DFT results

CaRu₃B₂ in P6/mmm by DFT (r2SCAN) => states at the Fermi level per eV per atom of its element (Ca 3d) 0.16, states at the Fermi level per eV per atom of its element (Ru 4d) 1.09, states at the Fermi level per eV per atom of its element (B 2p) 0.17
cubic perovskite CaFeO3 in Pm-3m by MACE-MPA-0 (machine-learned potential) => lowest optical phonon at the zone centre (negative if imaginary) -57.53 cm⁻¹
Fe₆RhIr in P4/mmm by DFT (r2SCAN) => site moments (Rh) 0.99 μB, site moments (Ir) 0.82 μB
FrK₃H₄ in I4/mmm by r2SCAN+rVV10 => energy above hull 42 meV/atom, density 2.80 g/cm³, formation energy with spin-orbit coupling -0.249 eV/atom
Sn₂As₂Te₅ in P3̄m1 by r2SCAN+rVV10 => lattice constant a 4.229 Å, lattice constant c 17.22 Å
Mg₂Pd₈In in C2/m by DFT (r2SCAN) => mean interband ε2 from 800 to 2500 nm 40
amorphous (HfO₂)₀.₄₅₇(ZrO₂)₀.₄(Al₂O₃)₀.₁₄₃ by r2SCAN+rVV10 (remark: a learned potential made the glass; this method failed its lab check; its conductivities tend to be low) => Allen-Feldman thermal conductivity at 300 K 0.901 W/(m K), thermal diffusivity at 300 K 0.359 mm²/s
C₅H₆ClN₃ in P2₁/c by r2SCAN+rVV10 => field gradient Vzz (Cl) 33.7 ×10²¹ V/m², field gradient's asymmetry (Cl) 0.16, quadrupole coupling size (Cl) 66.7 MHz, highest NQR line (Cl) 33.5 MHz
Li2Pd4HgGe in R-3m by DFT (r2SCAN) => energy of formation -0.50 eV per atom
NaAc₂WO₆ in R3̄ by r2SCAN+U => mean spins with what they induce (W) 1 μB
C8H12N2NiO4S in Pmc21 by r2SCAN+rVV10 => mean Bader charge (N) -1.13 e, mean Bader charge (H) 0.18 e, mean Bader charge (Ni) 1.29 e, mean Bader charge (C) 0.05 e, mean Bader charge (O) -1.40 e, mean Bader charge (S) 4.05 e
CuSnBiSe₃ in P2₁/m by DFT (PBEsol) => volume 24.7 Å³ per atom